First-principles data

When a Sc dopant on a Ca site in CaAg2In2 in #69 (1 in 6) is calculated with PET-OMAD-S (machine-learned potential), the substitution energy E_sub is 0.8 eV.
When Mg4RhPtSn2 in #187 is calculated with r2SCAN, the mean atomic volume is 19 Å3/atom.
When the 119Sn Mössbauer parameters of NiSnAs in #31 is calculated with r2SCAN, the Sn isomer shift relative to CaSnO3 or SnO2 is 2.24 mm/s, the quadrupolar splitting for Sn is 0.97 mm/s, the electric field gradient V_zz at Sn is -11.6 ×10²¹ V/m² and the EFG asymmetry (Sn) is 0.05.
When the (001) surface of AgPtTeO6 in C2/c (ending in half a plane of Ag over 3 O, from the bulk band edges) is calculated with r2SCAN, the surface ionization potential is 6.4 eV.